DFT results

Crystal & Symmetry & Theory & Result \\
\hline
Y2PtGa3 & Cm & r2SCAN & cell volume 238.1 Å³; number of atoms in the cell 12; volume per atom 19.84 Å³ \\
Nb2CdC & P63/mmc & PBEsol & cell volume (Z = 2) 123.3 Å³ \\
RbFeMo2O8 & P-3m1 & RPBE & cell volume 244.3 Å³; number of formula units Z 1 \\
Ba$_{2}$HfZr$_{2}$O$_{8}$ & C2/m & MACE-MPA-0 (machine-learned potential) & cell volume 442.9 Å³; number of atoms in the cell 26 \\
BaInO$_{2}$Cl & P4mm & r2SCAN & cell volume 106.5 Å³; number of formula units Z 1 \\
cobalt(II) fluoride (CoF$_{2}$) & P4$_{2}$/mnm & PBEsol & cell volume 67.91 Å³; number of formula units Z 2 \\
Hg3MgS3Se & Pm & PBEsol & cell volume (8 atoms) 204.8 Å³ \\
Cu$_{2}$ZnSiTe$_{2}$S$_{2}$ & C2 & r2SCAN & cell volume (16 atoms) 350.1 Å³; volume per atom 21.88 Å³ \\
Pd$_{4}$Se & P$\bar{4}$2$_{1}$c & PBE & cell volume (10 atoms) 163.9 Å³ \\
AgSnBi & F$\bar{4}$3m & PBEsol & cell volume 318.6 Å³; number of atoms in the cell 12 \\
lithium niobate-type magnesium titanate & - & PET-OMAD-S+D3(BJ) (machine-learned potential) & cell volume (hexagonal axes, 30 atoms) 297.7 Å³ \\
NaPF4 & R-3m & PET-MAD-S 1.6+D3(BJ) (machine-learned potential) & cell volume (hexagonal axes, Z = 3) 211.6 Å³; volume per atom 11.76 Å³ \\
NaLaBiI & P4/mmm & MACE-MPA-0 (machine-learned potential) & cell volume (Z = 1) 143.9 Å³; volume per atom 35.97 Å³ \\
lithium borohydride (LiBH$_{4}$) & P4$_{2}$/nmc & r²SCAN+D4 & cell volume 89.52 Å³; number of atoms in the cell 12 \\
Ba$_{4}$Bi$_{2}$O & I4mm & SevenNet-0 (machine-learned potential) & cell volume (Z = 2) 544.0 Å³ \\
Ta2Co2Al & P4/mbm & r2SCAN & cell volume (10 atoms) 142.3 Å³ \\
molybdenum dinitride (MoN$_{2}$) & P$\bar{6}$m2 & r²SCAN+rVV10+SOC & cell volume 28.19 Å³; number of atoms in the cell 3; volume per atom 9.398 Å³ \\
Au3Pb & Pm-3m & EAM (force field) & cell volume (Z = 1) 80.27 Å³ \\
CaSn2S3 & I4/mmm & r2SCAN & cell volume 291.1 Å³; number of atoms in the cell 12; volume per atom 24.26 Å³ \\
KCuCl$_{2}$ & R$\bar{3}$m & SevenNet-l3i5 (machine-learned potential) & cell volume (hexagonal axes) 462.0 Å³; number of atoms in the cell 12; volume per atom 38.50 Å³ \\
BaAlGeH & P3m1 & PBEsol & cell volume (4 atoms) 82.81 Å³ \\
HfSn$_{2}$S$_{6}$ & P$\bar{3}$1m & r²SCAN+D3(BJ) & cell volume (9 atoms) 208.3 Å³; volume per atom 23.14 Å³ \\
InSbSeTe2 & R3m & PET-MAD-S 1.6+D3(BJ) (machine-learned potential) & cell volume (hexagonal axes) 445.4 Å³; number of formula units Z 3 \\
LiNiO$_{6}$Cl & P312 & SevenNet-l3i5 (machine-learned potential) & cell volume (Z = 1) 93.36 Å³ \\